cubic LuRu [Pm3̄m] by PET-OMAD-S (machine-learned potential) -> directionally averaged linear coefficient of thermal expansion (CTE) at 300 K 9.925 ppm/°C, Grüneisen parameter at 300 K 1.728, constant-pressure heat capacity (Cp) at 300 K 49.18 J/(mol K), entropy at 298.15 K 79.74 J/(mol K)
orthorhombic CuSi₂P₃ [Imm2] by PBEsol, quasi-harmonic to first order, at constant pressure -> PBEsol specific heat at constant pressure at 300 K 124.8 J/(mol K)
orthorhombic SrCaHg [Pnma], element: Sr by a learned potential, harmonic, on a structure that the potential relaxed and DFT didn't -> edge ratio ν_high/ν_low of the lowest-lying vibrational band gap predicted by an ML potential (1 for a gapless spectrum) 1.28, vibrational zero-point energy calculated with a machine learning force field 16.7 meV per atom, vibrational entropy at 298 K from a machine-learning potential 148.8 J/(mol K), Sr-projected average phonon frequency ⟨ω⟩ (ML potential) 82 cm⁻¹, rms displacement of Sr along one axis at 298 K from a machine-learned potential 0.144 Å
BaAlGeH [P3m1] by DFT (PBEsol) -> entropy at 298.15 K 108.32 J/(mol K)
antifluorite Li₂S, at 5 GPa by DFT (PBEsol) -> lowest zone-centre optic mode frequency (negative when imaginary) 396.0 cm⁻¹, directionally averaged linear coefficient of thermal expansion (CTE) at 300 K 14.31 ppm/°C, Grüneisen parameter at 300 K 1.082, constant-pressure heat capacity (Cp) at 300 K 60.24 J/(mol K), entropy at 298.15 K 52.38 J/(mol K); vs lab value: Li2S (Fm-3m) at ambient pressure: standard entropy 61 J/(mol K) (298 K)
orthorhombic Mo₄Ni₃Al₅B₄ [Pmmm] by PBEsol, quasi-harmonic to first order, at constant pressure, with the electrons' part, if any -> PBEsol specific heat at constant pressure at 300 K 333 J/(mol K)
cubic MgAuSb [F4̄3m] by DFT (PBEsol) -> directionally averaged linear coefficient of thermal expansion (CTE) at 300 K 14.09 ppm/°C, Grüneisen parameter at 300 K 1.894, constant-pressure heat capacity (Cp) at 300 K 73.92 J/(mol K), entropy at 298.15 K 118.83 J/(mol K)
tetragonal DyIrSi₃ [I4mm] by PBEsol, harmonic, at constant volume -> PBEsol harmonic phonon heat capacity CV at 298 K 110.5 J/(mol K)
trigonal Li₂ZnO₂ [P3̄m1] by r²SCAN, harmonic, at constant volume -> harmonic vibrational heat capacity at 298 K calculated with r2SCAN 92.5 J/(mol K)
tetragonal LuAg₂ [I4/mmm] by PET-OMAD-S (machine-learned potential) -> lowest zone-centre optic mode frequency (negative when imaginary) 117.2 cm⁻¹, directionally averaged linear coefficient of thermal expansion (CTE) at 300 K 14.79 ppm/°C, linear thermal expansivity normal to the c-axis at 300 K 11.79 ppm/°C, CTE ∥ c at 300 K 20.78 ppm/°C, Grüneisen parameter at 300 K 1.920, constant-pressure heat capacity (Cp) at 300 K 75.21 J/(mol K)
orthorhombic ScReAl [Imma] by PBEsol, quasi-harmonic to first order, at constant pressure, with the electrons' part, if any -> PBEsol specific heat at constant pressure at 300 K 70.5 J/(mol K)
cubic CuSc₂S₄ [Fd3̄m] by a learned potential, quasi-harmonic to first order, at constant pressure, on a structure that the potential relaxed and DFT didn't -> heat capacity at constant pressure at 300 K by a learned potential 158.9 J/(mol K)
monoclinic NaNi₂O₄ [P2/m] by PBEsol+DMFT at 600 K -> share of the density of states projected onto magnetic ions at the poorer gap edge in dynamical mean-field theory (0 if there is no gap or a wide band sets it) 0.0 %, electronic heat capacity coefficient by DMFT 35.7 mJ/(mol K²)
half-Heusler YNiBi [F4̄3m] by DFT (PBEsol) -> directionally averaged linear coefficient of thermal expansion (CTE) at 300 K 11.41 ppm/°C, Grüneisen parameter at 300 K 1.690, constant-pressure heat capacity (Cp) at 300 K 73.20 J/(mol K), entropy at 298.15 K 111.78 J/(mol K)
ThCr2Si2-type BaCu₂S₂, element: Cu by PET-MAD, harmonic (on a structure that the potential relaxed and DFT didn't) -> edge ratio ν_high/ν_low of the lowest-lying vibrational band gap predicted by an ML potential (1 for a gapless spectrum) 1, vibrational zero-point energy calculated with a machine learning force field 26.6 meV per atom, vibrational entropy at 298 K from a machine-learning potential 192.0 J/(mol K), lattice specific heat Cv at 298 K (harmonic phonons, ML potential) 118.5 J/(mol K), Cu-projected average phonon frequency ⟨ω⟩ (ML potential) 93 cm⁻¹, rms displacement of Cu along one axis at 298 K from a machine-learned potential 0.134 Å
hexagonal PtAl₃ [P6̄m2] by PET-OMAD-S (machine-learned potential) -> lowest zone-centre optic mode frequency (negative when imaginary) 101.4 cm⁻¹, directionally averaged linear coefficient of thermal expansion (CTE) at 300 K 13.66 ppm/°C, linear thermal expansivity normal to the c-axis at 300 K 23.93 ppm/°C, CTE ∥ c at 300 K -6.881 ppm/°C, Grüneisen parameter at 300 K 1.717, constant-pressure heat capacity (Cp) at 300 K 93.64 J/(mol K)
orthorhombic CsCuS [Cmcm], element: Cu by PBEsol, harmonic -> top-to-bottom frequency ratio of the lowest-lying gap in the PBEsol phonon spectrum (1 when there is no gap) 1.4, harmonic ZPVE at the GGA-PBEsol level 25.6 meV per atom, phonon entropy at 298 K calculated with the PBEsol functional 134.4 J/(mol K), PBEsol harmonic phonon heat capacity CV at 298 K 70.5 J/(mol K), phonon band centre of the Cu sublattice (DFT-PBEsol) 148 cm⁻¹, PBEsol rms displacement of Cu along one axis at 298 K 0.154 Å
tetragonal KNaTe [P4/nmm] by DFT (PBEsol) -> lowest zone-centre optic mode frequency (negative when imaginary) 58.78 cm⁻¹, directionally averaged linear coefficient of thermal expansion (CTE) at 300 K 31.61 ppm/°C, linear thermal expansivity normal to the c-axis at 300 K 39.42 ppm/°C, Grüneisen parameter at 300 K 1.450, constant-pressure heat capacity (Cp) at 300 K 75.99 J/(mol K), entropy at 298.15 K 133.77 J/(mol K)
orthorhombic HgMgSeTe [Pmm2] by DFT (PBEsol) -> lowest zone-centre optic mode frequency (negative when imaginary) 27.52 cm⁻¹, directionally averaged linear coefficient of thermal expansion (CTE) at 300 K 3.126 ppm/°C, Grüneisen parameter at 300 K 0.310, constant-pressure heat capacity (Cp) at 300 K 95.48 J/(mol K), entropy at 298.15 K 176.88 J/(mol K)
tetragonal KInTe₂ [I4/mcm], element: K by PBEsol, harmonic -> top-to-bottom frequency ratio of the lowest-lying gap in the PBEsol phonon spectrum (1 when there is no gap) 1, harmonic ZPVE at the GGA-PBEsol level 17.8 meV per atom, phonon entropy at 298 K calculated with the PBEsol functional 190.8 J/(mol K), PBEsol harmonic phonon heat capacity CV at 298 K 97.6 J/(mol K), phonon band centre of the K sublattice (DFT-PBEsol) 97 cm⁻¹, PBEsol rms displacement of K along one axis at 298 K 0.186 Å
tetragonal ordered Sn₀.₅Si₀.₅O₂ [I4₁/a] by DFT (PBEsol) -> lowest zone-centre optic mode frequency (negative when imaginary) 156.8 cm⁻¹, directionally averaged linear coefficient of thermal expansion (CTE) at 300 K 6.533 ppm/°C, Grüneisen parameter at 300 K 1.317, constant-pressure heat capacity (Cp) at 300 K 51.15 J/(mol K), entropy at 298.15 K 43.77 J/(mol K)
orthorhombic NaBF₄ [Pmn2₁] by a learned potential, harmonic, on a structure that the potential relaxed and DFT didn't -> edge ratio ν_high/ν_low of the lowest-lying vibrational band gap predicted by an ML potential (1 for a gapless spectrum) 1.09, vibrational zero-point energy calculated with a machine learning force field 78.2 meV per atom, vibrational entropy at 298 K from a machine-learning potential 145.2 J/(mol K); vs lab value: NaBF4 (orthorhombic, Cmcm): standard entropy 145.3 J/(mol K) (298 K)
L21 Ni₂ZrIn by PBEsol, quasi-harmonic to first order, at constant pressure, with the electrons' part, if any -> PBEsol specific heat at constant pressure at 300 K 100.0 J/(mol K)
PbSnTe2 [R-3m] by DFT (PBEsol) -> entropy at 298.15 K 209.92 J/(mol K)